Calculations on a neutral Ba vacancy in Ba2ScPt7As3 [I-4m2] with DFT-r2SCAN yield a change in net spin moment caused by a single vacancy of 0.00 μB.

With r²SCAN+U, we obtain for 6H-A phase of Ba₃NiSb₂O₉ (temp. 600 K) a cutoff frequency for 50% of the phonon heat transport of 61 cm^-1 and a cutoff frequency for 90% of the phonon heat transport of 339 cm^-1.

Calculations on the In₅SnBi₃ (310) surface [P4̄3m, cubic] with r²SCAN+rVV10 yield an E_surf of 0.5 J m-2.

Calculations on C₆H₁₂N₂O₇P₂ [P1̄, triclinic] with r²SCAN+rVV10 yield an elastic tensor component C44 of 2.9 GPa, an elastic tensor component C55 of 8.9 GPa, an elastic tensor component C66 of 18.5 GPa, an elastic tensor component C14 of -0.1 GPa, an elastic tensor component C15 of 4.9 GPa and an elastic tensor component C16 of 5.9 GPa.

With DFT-r2SCAN, we obtain for Nb₂Cu₃Zn [P6₃/mmc, hexagonal] a logarithmic volume derivative of the magnetic moment of 0.71 and a B of 172 GPa.

With DFT-HSE06, we obtain for Ca₂AgCoF₈ [Cmmm, orthorhombic] a theoretical band gap of 0.0 eV.

Calculations on Li₃PrS₃ [R3̄, rhombohedral] with DFT-r2SCAN yield a total (electronic + ionic) dielectric constant of 11.

With r²SCAN+D3(BJ)-ATM, we obtain for CsRbAu₂O₄ [Amm2, orthorhombic] a formation energy from the elements of -0.9 eV per atom.

With DFT-PBEsol, we obtain for a neutral Te interstitial in MgCd5Te6 [R3] (24-atom cell, from the pure elements) a defect formation energy of 1.4 eV.

With DFT-r2SCAN, we obtain for LaRh3BP [Cmcm] a maximum ρλ over the transport axes of 40.0 ×10⁻¹⁶ Ω m².

With r²SCAN+rVV10 with HSE06 band edges, we obtain for the point defect Te_Cd in zinc-blende cadmium telluride [F4̄3m, cubic] a (-1/-2) thermodynamic transition level above the valence band edge of 1.32 eV and a (-1/-2) thermodynamic transition level below the conduction band edge of 0.25 eV.

Experimentally, CrAs (B31 (MnP type), Pnma) has a density of 6.81 g/cm³. With DFT-r2SCAN, we obtain for chromium arsenide [P6₃/mmc, hexagonal] a modulus of rigidity of 67.0 GPa, a Young's modulus (Y) of 165 GPa, a Poisson's ratio (μ) of 0.23, a mass density of 6.31 g/cm^3, a B of 102 GPa and a universal elastic anisotropy (A_U) of 0.57.

Calculations on the Sc₃Se₃S (001) surface [Cm, monoclinic] with DFT-r2SCAN yield an E_surf of 0.5 J m-2.

Experiment gives unstrained Sr2Ta2O7 (Cmcm) a band gap of 4.5 eV. Calculations on strontium pyrotantalate [Cmcm, orthorhombic] (strained +3.38% in shear between [100] and [001]) with DFT-HSE06 yield a theoretical band gap of 4.4 eV.

With DFT-r2SCAN, we obtain for ZnCoRhO₄ [Imma, orthorhombic] an ion-clamped dielectric constant (r²SCAN) of 7.17.

Calculations on MoZn₂Al [P4/mmm, tetragonal] with r²SCAN+rVV10 yield a DOS near E_F (about ±0.2 eV) of 0.545 states/eV per atom and a Fermi velocity averaged over the Fermi surface of 3.833 10⁵ m/s.

Calculations on Rb8Ru3O8 [C2/m] with r²SCAN+rVV10 yield a Rb 4p orbital occupancy per atom of 6.0, a centroid of the occupied Rb 4p PDOS (E_F = 0) of -12.16 eV, a Ru 4d orbital occupancy per atom of 6.4, a centroid of the occupied Ru 4d PDOS (E_F = 0) of -3.31 eV, an O 2p orbital occupancy per atom of 4.9 and a centroid of the occupied O 2p PDOS (E_F = 0) of -4.63 eV.

Calculations on Sn₄SbTeSe₂ [P2/m, monoclinic] with r²SCAN+rVV10 yield an unscreened plasma frequency of 4.14 eV, an rms band velocity at the Fermi level of 6.86 ×10⁵ m/s, a ρλ of 21.4 ×10⁻¹⁶ Ω m², a smallest principal plasma frequency of 4.00 eV, a plasma frequency along the direction where it is highest of 4.21 eV and a resistivity–mean free path product along the best axis of 20.4 ×10⁻¹⁶ Ω m².

Calculations on Rb₃NaCe₂S₆ [C2/m, monoclinic] with r²SCAN+rVV10 yield a Rb 4p orbital occupancy per atom of 6.0, a barycentre of the filled part of the Rb 4p band referenced to the valence band edge E_v of -9.78 eV, a Ce 5d orbital occupancy per atom of 2.1, a Ce 4f orbital occupancy per atom of 1.0, a barycentre of the filled part of the Ce 4f band referenced to the valence band edge E_v of -0.35 eV and a S 3p orbital occupancy per atom of 4.8.

With DFT-r2SCAN, we obtain for Ca₃PtAl₃Si₂ [P6̄2m, hexagonal] a modulus of rigidity of 58.1 GPa, a Young's modulus (Y) of 140 GPa, a Poisson's ratio (μ) of 0.21, a mass density of 4.19 g/cm^3, a B of 78.8 GPa and a universal elastic anisotropy (A_U) of 0.26.

With DFT-r2SCAN, we obtain for Sc4TiTaMo4C10 [R-3m] a bulk modulus of 262 GPa.

Calculations on Na₂PuTe₃ [C2/m, monoclinic] with r²SCAN+rVV10 yield a NN Pu–Te separation of 3.05 angstrom and a NN Na–Te separation of 3.13 angstrom.

Calculations on TiIrZn₂ [Pmmn, orthorhombic] with DFT-r2SCAN yield a volume-specific absorption cross-section σ_abs/V of a small sphere in H₂O (400–700 nm) of 12 μm²/μm³ and a volume-specific absorption cross-section σ_abs/V of a small sphere in H₂O (700–1350 nm) of 3.4 μm²/μm³.

Calculations on the point defect Ga_Ni (11-fold site) in dinickel germanide [P6₃/mmc, hexagonal] (sublattice concentration 1/24) with DFT-PBEsol yield a lattice parameter a of 3.993 angstrom, a unit-cell edge length c of 5.041 angstrom, an avg. dopant–NN distance (11 neighbors) of 2.542 angstrom and a relative variation of the volume per atom of 1.613 %.